Crystal & Symmetry & Method & Remark & Electron band mass [m_e] \\
\hline
CsKLi$_{4}$AsP & Pmm2, #25 & PBEsol+D3(BJ) & - & 0.29 \\
Mg$_{3}$MnSe$_{2}$Te$_{2}$ & R3m, #160 & PBEsol & not the ground state; doubtful: the gap is so narrow that the bands may be inverted & 3.89 \\
LiAgScAlSe4 & I-4 & HSE06 & - & 0.75 \\
wolframite-type gallium orthoniobate & - & r2SCAN & - & 1.20 \\
Sc$_{2}$AsPSe$_{6}$Te$_{2}$ & P1, #1 & HLE16 & - & 0.64 \\
RbMgNiCl$_{6}$ & C2, #5 & r²SCAN+U+rVV10 & - & 6.10 \\
Cs2LiIrO6 & Fm-3m & r2SCAN & - & 0.99 \\
BaAg$_{2}$SiO$_{3}$Se & Cmm2, #35 & HSE06 & - & 0.35 \\
LiGaSTe & I2$_{1}$2$_{1}$2$_{1}$, #24 & r2SCAN & - & 0.34 \\
As$_{2}$S$_{5}$ (diarsenic pentasulfide) & Fdd2, #43 & r2SCAN & - & 0.84 \\
pyrochlore Pu$_{2}$Zr$_{2}$O$_{7}$ & - & r2SCAN & - & 9.50 \\
H2As2ZrO6 & P-3m1 & r²SCAN+D3(BJ) & doubtful & 0.78 \\